At the r²SCAN level, MgTe (space group F-43m) shows a mh* (harmonic average over directions) of 0.466 m_e.
At the DFT-LDA level, AlN (uniaxial strain ∥ [1-100]: +3%) shows a mh* (harmonic average over directions) of 0.666 m_e.
At the GGA-PBEsol level, ordered Mg0.5Zn0.5SnO3 (space group Cm) (remark: doubtful) shows a mh* (harmonic average over directions) of 3.342 m_e.
At the GGA-PBE level, TaInN2 (space group P3m1) (remark: doubtful: the gap is so narrow that the bands may be inverted) shows a mh* (harmonic average over directions) of 0.388 m_e.
At the DFT-LDA level, CaCd2P2 (space group P-3m1) shows a mh* (harmonic average over directions) of 0.169 m_e.
At the GGA-PBE level, cubic Li3Sb (uniaxial strain ∥ [110]: +0.8%) shows a mh* (harmonic average over directions) of 0.281 m_e.
According to GGA-PBEsol, ordered SrTe0.25S0.75 (space group Pm-3m) has a mh* (harmonic average over directions) of 0.402 m_e, a Hill shear modulus of 29.95 GPa, a VRH Young's modulus of 74.01 GPa, a maximum zone-centre vibrational frequency of the computational cell of 194.6 cm^-1, a ΔE_mix vs. Fm-3m SrS and Fm-3m SrTe of 84.31 meV atom⁻¹ and a Poisson's ratio (Hill) of 0.235.
According to GGA-PBEsol, PbZn3Se2Te2 (space group Pm) has a mh* (harmonic average over directions) of 0.476 m_e.
At the GGA-PBEsol level, CdPbS2 (space group P-4m2) shows a mh* (harmonic average over directions) of 0.779 m_e.
According to DFT-LDA, half-Heusler TiIrSb (space group F-43m) has a mh* (harmonic average over directions) of 0.573 m_e, a Hill shear modulus of 69.47 GPa, a VRH Young's modulus of 184.9 GPa, a C11 of 264.3 GPa and a C12 of 141.6 GPa.
At the DFT-LDA level, ferruccite (NaBF4) (under +1.2% shear between [010] and [001]) (remark: doubtful) shows a mh* (harmonic average over directions) of 4.591 m_e.
According to r²SCAN, Cu3LaAl2O6 (space group C2/m) has a mh* (harmonic average over directions) of 2.089 m_e.
Experimentally, PbS (Fm-3m) has a hole mass of 0.1 m_e. According to GGA-PBE, galena (PbS) (space group Fm-3m) has a mh* (harmonic average over directions) of 0.147 m_e.
At the DFT-LDA level, Sc2InAl3N6 (space group Amm2) shows a mh* (harmonic average over directions) of 0.587 m_e.
At the r²SCAN level, Ba3SnI8 (space group P3m1) shows a mh* (harmonic average over directions) of 1.931 m_e.
At the GGA-PBE level, GeO2 (space group Cc) (+1.5% biaxial strain in the (001) plane) (remark: doubtful) shows a mh* (harmonic average over directions) of 5.001 m_e.